PbGe (I-4m2, No. 119)
functional: GGA-PBE
cell volume V (4 atoms): 104.9 Å³